- Sn₂Si₃Ge₅ [Imm2]: GFN1-xTB (tight binding) cell volume 494.5 Å³, number of formula units Z 2
- RbSb₂O₄(PO₄) [C2/c]: r2SCAN meta-GGA volume of the unit cell 1343 Å³, number of formula units Z 8, volume per atom 13.99 Å³
- Nb3Re [P4/mmm]: DFT (PBEsol) conventional cell volume (Z = 1) 66.20 Å³, volume per atom 16.55 Å³
- Mo₆SnGe [Pm3̄]: r2SCAN meta-GGA volume of the conventional unit cell (8 atoms) 126.8 Å³
- Ca₂MgO₂Br₂ [I4/mmm]: r2SCAN+rVV10 cell volume V 256.5 Å³, number of atoms in the cell 14, volume per atom 18.32 Å³
- Mn₅O₈ [C2/m]: r2SCAN+U unit cell volume 315.9 Å³, number of atoms in the cell 26
- FrSrF₃ [Pm3̄m]: PET-MAD-S 1.6 (machine-learned potential) unit cell volume (5 atoms) 111.5 Å³
- lonsdaleite (C) [P63/mmc]: DFT (PBEsol) volume of the conventional unit cell 22.95 Å³, number of atoms in the cell 4, volume per atom 5.737 Å³
- KLiMgO₂ [C2/m]: HSE06 hybrid DFT unit cell volume 260.1 Å³, number of atoms in the cell 20
- BaAg₂SiSe₂Te₂ [C2]: r2SCAN meta-GGA unit cell volume 470.7 Å³, number of atoms in the cell 16, volume per atom 29.42 Å³
- BaMg₂Sb₂ [P3̄m1]: DFT (PBE) unit-cell volume (Z = 1) 164.2 Å³
- B19 WIr: PET-OMat-S (machine-learned potential) unit cell volume 60.76 Å³, number of atoms in the cell 4
- Cu₂Se [P42₁2]: r2SCAN meta-GGA conventional cell volume 114.1 Å³, number of atoms in the cell 6
- GeSn₅N₈ [Pm]: DFT (PBE) unit-cell volume 227.3 Å³, number of atoms in the cell 14
- HfNbMo [Imma]: r2SCAN meta-GGA cell volume V 225.6 Å³, number of atoms in the cell 12
- La₂AsBi [R3̄m]: HISS+SOC conventional cell volume (hexagonal axes) 393.1 Å³, number of formula units Z 3
- LaLu5Pd4 [P4/mmm]: r2SCAN meta-GGA volume of the unit cell (10 atoms) 226.1 Å³, volume per atom 22.61 Å³
- BeSiBi₂ [I4̄2d]: HISS+SOC volume of the conventional unit cell 425.8 Å³, number of formula units Z 4
- Ag₆AsPO₈ [R3]: CHGNet 0.3.0 (machine-learned potential) cell volume V (hexagonal axes, 48 atoms) 701.8 Å³, volume per atom 14.62 Å³
- K₂Mn(SO₄)₂·2H₂O [P1̄]: rVV10 unit cell volume 449.5 Å³, number of formula units Z 2
- IrPt3 [Pm-3m]: rMS-RPBEl unit cell volume (Z = 1) 58.88 Å³, volume per atom 14.72 Å³
- ZnPtF₆ [R3̄]: r2SCAN+rVV10 volume of the conventional unit cell (hexagonal axes) 285.1 Å³, number of atoms in the cell 24
- alpha-MoSi₂ [I4/mmm]: MACE-MPA-0 (a learned potential that was trained on PBE), at its own relaxed structure and not DFT's volume of the unit cell (6 atoms) 81.42 Å³
- Sr₂FeTaO₆ [P4/mmm]: SevenNet-0 (machine-learned potential) unit-cell volume (10 atoms) 130.8 Å³